Simulation summary

* KLaSiO4 (Pnma): DFT-r2SCAN electronic permittivity by r2SCAN 3.31
* RaCa2O3 (P-3m1): DFT-r2SCAN electronic permittivity by r2SCAN 3.84